Computed values

compound & space group & method & remark & formation enthalpy [eV per atom] \\
\hline
Ca-Ru-Ga compound CaRuGa$_2$ & P4/mmm & PET-OMAD-S (machine-learned potential) & - & -0.38 \\
chromium silver telluride (CrAgTe$_4$) & P2/m & PBEsol & - & -0.06 \\
Ta-Ti-Cr-Mo compound TaTi$_2$Cr$_4$Mo & Pmmm & N12 & - & 0.09 \\
Au$_2$CuAsS$_4$ & I$\bar{4}$2m & HSE06 & - & -0.01 \\
palladium telluride (PdTe$_3$) & P2/m & r2SCAN+rVV10 & - & -0.24 \\
Al$_2$Ga$_2$S$_2$TeSe$_3$ & P1 & PBEsol+D3 & - & -0.70 \\
Cs4Mg3CdF12 & R-3m & r²SCAN & - & -3.32 \\
AlTl$_3$Si$_2$Te$_6$ & P$\bar{3}$1c & r2SCAN+rVV10 & - & -0.28 \\
calcium cadmium zinc selenide (Ca$_2$CdZnSe$_4$) & Pmm2 & WC & doubtful: it includes the strain energy of another functional's geometry & -1.11 \\
AlGa$_5$As$_2$Sb$_4$ & C2 & PET-MAD-S 1.6 (machine-learned potential) & - & -0.30 \\
Mg-Co-Au compound Mg$_3$CoAu$_2$ & P4/mmm & RPA@r2SCAN & - & -0.28 \\
Pd2Ni4AgAuSn4 & Immm & AM05 & doubtful: it includes the strain energy of another functional's geometry & -0.17 \\
lithium calcium ruthenium oxide (LiCa$_2$RuO$_6$) & P2$_1$/c & r²SCAN & - & -2.06 \\
titanium molybdenum selenide (Ti$_3$MoSe$_8$) & P$\bar{3}$m1 & MACE-MPA-0 (machine-learned potential) & doubtful: it includes the strain energy of another functional's geometry & -0.92 \\
Mo$_2$Si$_3$C$_5$ & R3m & r²SCAN & - & 0.12 \\
Mg-In compound Mg$_3$In & I4/mmm & r²SCAN & - & -0.10 \\
magnesium nickel fluoride (MgNiF$_4$) & I4$_1$md & r2SCAN+U & - & -3.08 \\
TiGeO$_4$ & P2/c & r²SCAN & - & -2.54 \\
lanthanum zinc oxide (La$_2$ZnO$_4$) & I4/mmm & r²SCAN & - & -3.03 \\
Nb6VPt & Pm-3 & HSE06 & - & -0.26 \\
Nb-Co-Ga compound NbCo$_6$Ga$_5$ & Cmmm & r²SCAN & - & -0.21 \\
K2TaF7 & Pnma & r²SCAN & - & -3.46 \\
Hf$_2$P$_2$O$_{12}$S & Cc & r²SCAN & - & -2.73 \\
yttrium silicide (Y$_3$Si$_2$) & P6$_3$mc & r²SCAN & - & -0.76 \\